DFT results

We ran r2SCAN on the (001) surface of Ni5GeTe2 [I4/mmm] and found that its surface energy per unit area is 0.1 J/m2.
We ran r2SCAN on AgCuSe2O8 [P-1, No. 2] (at 300 K) and found that its lattice thermal conductivity along the a axis within a single 100 nm grain is 2.4 W/m·K, its b-axis lattice thermal conductivity of a single 100 nm grain is 2.1 W/m·K and its κL ∥ c (within one 100 nm grain) is 1.9 W/m·K.